{"formula": "Bi2Se2S", "sg": "No. 160", "xc": "r2SCAN and r2SCAN+rVV10", "largest electro-optic tensor element r_ij [pm/V]": 3.97, "largest product of the cubed refractive index and the Pockels coefficient [pm/V]": 134, "highest n³r normalized by the relative permittivity in the field direction [pm/V]": 9.70}
{"formula": "Ti5Si3 (10-11) [P6_3/mcm]/CuRhO2 (10-14) [R-3m] interface", "xc": "r2SCAN+rVV10 with HSE06 band edges", "remark": "this method failed a lab check: a barrier's change between two metals on one substrate", "Φ_Bn [eV]": 0.77, "Φ_Bp [eV]": 1.52}
{"formula": "CaPt2Si", "sg": "No. 180", "case": "(10-10) face", "xc": "r²SCAN", "surface energy [J/m²]": 1.40}
{"formula": "Sc5Zr4Zn", "sg": "P4/mmm", "xc": "r²SCAN", "formation energy from the elements [eV per atom]": -0.04}
{"formula": "YbZn11", "sg": "No. 141", "xc": "r²SCAN", "free-carrier plasma frequency [eV]": 3.89, "r.m.s. Fermi speed [×10⁵ m/s]": 6.64, "bulk resistivity × electron mean free path [×10⁻¹⁶ Ω m²]": 23.5, "ω_p,min [eV]": 3.47, "Drude plasma energy (maximum over directions) [eV]": 4.08, "ρλ product along the best axis [×10⁻¹⁶ Ω m²]": 21.7}
{"formula": "Zr4TaZn5", "sg": "No. 123", "xc": "r²SCAN", "free-carrier plasma frequency [eV]": 1.81, "r.m.s. Fermi speed [×10⁵ m/s]": 3.11, "bulk resistivity × electron mean free path [×10⁻¹⁶ Ω m²]": 50.1, "ω_p,min [eV]": 1.75, "Drude plasma energy (maximum over directions) [eV]": 1.92, "ρλ product along the best axis [×10⁻¹⁶ Ω m²]": 45.9}
{"formula": "TlHoS2", "sg": "No. 166", "case": "at T = 300 K", "xc": "r2SCAN+rVV10", "size of cubic forces relative to harmonic forces in per cent for classical thermal motion": 20, "four-phonon scattering as a percentage of all scattering of heat-carrying phonons": 21, "percentage of lattice thermal conductivity from wave-like tunnelling": 5}
{"formula": "Sc3Hf", "sg": "Imm2", "xc": "r²SCAN", "DOS at the Fermi level [per eV per atom]": 0.95}
{"formula": "WNi4Rh", "sg": "No. 12", "xc": "r²SCAN", "magnetic moment per atom [μB per atom]": 0.26}
{"formula": "Ba3Zr2MoO9", "sg": "C2/m", "xc": "r2SCAN+U", "magnetic moment per atom [μB per atom]": 0.00}
{"formula": "Sn3GeTe4", "sg": "No. 160", "xc": "r2SCAN+rVV10", "root mean square atomic displacement (Sn, ∥ c, 298 K) [Å]": 0.123, "square root of the mean-square displacement (MSD) of Sn along an axis normal to c at 298 K [Å]": 0.125, "root mean square atomic displacement (Ge, ∥ c, 298 K) [Å]": 0.127, "square root of the mean-square displacement (MSD) of Ge along an axis normal to c at 298 K [Å]": 0.141, "root mean square atomic displacement (Te, ∥ c, 298 K) [Å]": 0.117, "square root of the mean-square displacement (MSD) of Te along an axis normal to c at 298 K [Å]": 0.111}
{"formula": "VZn2", "sg": "Cmcm", "xc": "r²SCAN", "nearest-neighbour spacing d(V–V) [Å]": 2.55, "nearest-neighbour spacing d(Zn–Zn) [Å]": 2.61}
{"formula": "Na4Ca2SnAs4", "sg": "Cc", "xc": "r2SCAN+rVV10", "V_zz at the Sn nucleus [×10²¹ V/m²]": -4.10, "Sn-site field-gradient asymmetry parameter": 0.93}
{"formula": "NiRu3P2", "sg": "Pmc21", "xc": "r²SCAN", "formation energy from the elements [eV per atom]": -0.42}
{"formula": "PdSb2O6", "sg": "P-31m", "xc": "r²SCAN", "θ_CW [K]": -127}
{"formula": "NaTi5Se8", "sg": "No. 12", "xc": "r²SCAN", "elastic tensor component C46 [GPa]": 8.9}
{"formula": "Ga5ScN6", "sg": "Pmm2", "xc": "GFN1-xTB (tight binding)", "remark": "without LO-TO splitting", "highest Γ-point phonon frequency [cm^-1]": 577}
{"formula": "LaFeSi", "sg": "No. 129", "xc": "r²SCAN", "site magnetic moment (max.) [μ_B]": 2.42, "spontaneous magnetization [T]": 0.00, "modulus of the electron spin polarization P(E_F) [%]": 0.00, "energy of the lowest non-ferromagnetic order relative to the ferromagnetic state [meV per magnetic atom]": -166}
{"formula": "C3H7MnNO7", "sg": "No. 19", "xc": "r2SCAN+U+rVV10", "m_h* along a [mₑ]": 35}
{"formula": "KNa2Bi", "sg": "No. 225", "xc": "r2SCAN+rVV10", "energy above the convex hull [meV/atom]": 0.0, "cohesive energy E_c [eV per atom]": 1.96, "crystal density [g/cm³]": 4.10, "energy of formation including the spin-orbit interaction [eV per atom]": -0.512}
{"formula": "Hf7ZrO16", "sg": "No. 1", "case": "substitutional erbium on the zirconium site (Er_Zr)", "xc": "r2SCAN with HSE06 band edges", "spectral width of the emission at T = 300 K (e⁻ capture, initial q = 0) [eV]": 0.63}
{"formula": "Tl2Ni3F8", "sg": "No. 12", "xc": "r2SCAN+U", "Ni-site μ_spin magnitude (incl. SOC) [μ_B]": 1.74, "total spin magnetic moment with spin-orbit coupling [μB per formula unit]": 6.00}
{"formula": "M-type LuTaO4", "sg": "C2/c", "xc": "r²SCAN", "lattice vibrational free energy at 50 K [meV/atom]": 67, "lattice vibrational free energy at 100 K [meV/atom]": 65, "lattice vibrational free energy at 200 K [meV/atom]": 55, "lattice vibrational free energy at 298 K [meV/atom]": 38, "lattice vibrational free energy at 600 K [meV/atom]": -51, "lattice vibrational free energy at 1000 K [meV/atom]": -224}
{"formula": "PrIrGe", "sg": "No. 62", "xc": "r²SCAN", "mean Bader atomic volume of praseodymium [Å^3]": 19.5, "mean Bader atomic volume of iridium [Å^3]": 23.5, "mean Bader atomic volume of germanium [Å^3]": 17.4}
{"formula": "Ga2Sb2Se3Te3", "sg": "No. 44", "xc": "r²SCAN", "crystal density [g/cm³]": 6.254, "average nearest-neighbor distance [Å]": 2.808, "unit-cell edge length a [Å]": 3.985, "cell parameter along the b axis [Å]": 5.995, "cell length c [Å]": 22.28, "mean Ga-site bond distance (CN = 6) [Å]": 2.865}
{"formula": "Dy2HgO4", "sg": "C2/m", "xc": "r²SCAN", "m_e* at 16° from a [mₑ]": 0.77, "m_e*[010] [mₑ]": 1.2, "m_e* at 16° from the ab-plane normal [mₑ]": 3.3}
{"formula": "LaZnAl", "sg": "P-6m2", "xc": "PBEsol", "crystal density [g/cm³]": 5.578, "average nearest-neighbor distance [Å]": 2.844, "unit-cell edge length a [Å]": 4.571, "cell length c [Å]": 3.804, "mean Zn-site bond distance (CN = 3) [Å]": 2.639}
{"formula": "LaAsSe", "sg": "No. 64", "xc": "r2SCAN+rVV10", "unsigned quadrupole coupling constant (QCC) of As [MHz]": 261, "maximum arsenic nuclear quadrupole resonance (NQR) frequency [MHz]": 131, "V_zz at the Se nucleus [×10²¹ V/m²]": -2.90, "Se-site field-gradient asymmetry parameter": 0.38}
{"formula": "TiN (100) [Fm-3m] on an AgScO2 (01-12) [R-3m] substrate", "xc": "r2SCAN+rVV10", "closest atomic contact across the interface [Å]": 2.09, "interfacial dipole energy [eV]": -0.210}
{"formula": "Ta2Te2Se", "case": "sheet", "xc": "PBEsol", "calculated largest E_g near the Fermi energy [eV]": 0.234, "calculated highest occupied to lowest unoccupied eigenvalue gap [eV]": 0.000}
{"formula": "3R-MoSe2", "xc": "r2SCAN+rVV10 with the gap of HSE06, with independent particles", "extinction coefficient κ of the film at a wavelength of 365 nm": 2.25, "real part of the film's complex refractive index at 365 nm": 3.63}
{"formula": "La9In3N2", "sg": "P-3m1", "case": "C substituting for N, 1 in 4", "xc": "HSE06", "DOS near E_F (about ±0.4 eV) [states/eV per atom]": 0.600}